At the r²SCAN level, K2ZrIrO6 in Fm-3m shows a cell volume V (40 atoms) of 516.4 Å³ and a volume per atom of 12.91 Å³.

According to r²SCAN, ScCaNaO3 in C2, monoclinic has a cell volume V (24 atoms) of 291.4 Å³.

According to GGA-PBEsol, Sn4Pb2S3Se3 in P2/m, monoclinic has a cell volume V of 307.9 Å³ and a number of atoms in the cell of 12.

According to PET-OMAD-S (machine-learned potential), In2Ni3Se2 shandite has a cell volume V (hexagonal axes, Z = 3) of 348.2 Å³ and a volume per atom of 16.58 Å³.

At the r²SCAN level, GaCuCa in C2/m, monoclinic shows a cell volume V of 234.0 Å³ and a number of formula units Z of 4.

At the GGA-PBEsol level, NiCeC2 in Amm2, orthorhombic shows a cell volume V of 100.4 Å³ and a number of formula units Z of 2.

According to PET-OMAD-S (machine-learned potential), Ni6BSi2 in P-62m, hexagonal has a cell volume V (9 atoms) of 89.69 Å³ and a volume per atom of 9.965 Å³.

According to r²SCAN, antiperovskite Mn4N has a cell volume V (5 atoms) of 63.23 Å³.

According to GGA-PBEsol, RuTi3CN3 in Pmm2, orthorhombic has a cell volume V (8 atoms) of 76.45 Å³ and a volume per atom of 9.556 Å³.

According to r2SCAN+rVV10, Cr2MnO6 in P42/mnm, tetragonal has a cell volume V (18 atoms) of 167.0 Å³.

At the r²SCAN level, Ga2Sr3O6 in R3, rhombohedral shows a cell volume V (hexagonal axes) of 1615 Å³ and a number of atoms in the cell of 99.

According to r2SCAN+rVV10, AlSi2P in R3m, rhombohedral has a cell volume V (hexagonal axes, 12 atoms) of 244.9 Å³.